Simulation summary

ScInSn2Cl8 [P-1] was studied in r2SCAN+rVV10, where its unit cell volume (Z = 1) equals 323.2 Å³.